Ti3GeO (Pm-3m) was studied in SevenNet-0 (machine-learned potential), where its cell volume V (5 atoms) equals 66.46 Å³ and its volume per atom equals 13.29 Å³.
Within DFT-r2SCAN, orthorhombic CsSnBr3 (Pnma) is found to have a cell volume V (Z = 4) of 747.4 Å³ and a volume per atom of 37.37 Å³.
Al2Ir (I41/amd) was studied in MACE-MPA-0 (machine-learned potential), where its unit cell volume (Z = 4) equals 189.1 Å³.
Within rVV10, Nb3VTe8 (R-3m) (remark: not the ground state) is found to have a conventional cell volume (hexagonal axes) of 1017 Å³ and a number of atoms in the cell of 36.
Hf2VNbO8 (Pmm2) was studied in PET-OMat-S (machine-learned potential), where its unit cell volume (Z = 1) equals 130.6 Å³.
Within PBE+D3(BJ), SiSe2 (Ibam) is found to have a unit cell volume of 323.6 Å³, a number of atoms in the cell of 12 and a volume per atom of 26.96 Å³.
Within PET-OMat-S (machine-learned potential), hexagonal close-packed La is found to have a unit cell volume of 75.29 Å³ and a number of atoms in the cell of 2.
Within DFT-PBEsol, AuInTe2 (P3m1) is found to have a volume of the unit cell (Z = 1) of 130.9 Å³ and a volume per atom of 32.73 Å³.
InS (P63/mmc) was studied in DFT (LDA), where its conventional cell volume (Z = 4) equals 201.7 Å³ and its volume per atom equals 25.21 Å³.
Within DFT-r2SCAN, InSnSb (P63mc) is found to have a volume of the conventional unit cell (6 atoms) of 179.6 Å³.
Within MACE-MPA-0 (machine-learned potential), SrPd2As2 (I4/mmm) is found to have a unit-cell volume of 203.4 Å³ and a number of formula units Z of 2.
Within r2SCAN+rVV10, TaNb3P4 (C2) is found to have a conventional cell volume of 255.1 Å³ and a number of formula units Z of 2.